{"compound": "Ga5P4Sb", "space_group": "Cm", "method": "PET-OMAD-S (machine-learned potential)", "unit cell volume [Å³]": 430.0, "number of formula units Z": 2}
{"compound": "hexagonal Sb₂Te", "space_group": "P3̄m1", "method": "r2SCAN+D3(BJ)", "cell volume V [Å³]": 285.5, "number of atoms in the cell": 9}
{"compound": "CdNi₄Mg", "space_group": "F4̄3m", "method": "PBEsol", "volume of the conventional unit cell [Å³]": 308.2, "number of formula units Z": 4}
{"compound": "AgSbS₂", "space_group": "Cm", "method": "HSE06", "unit cell volume (Z = 2) [Å³]": 187.9}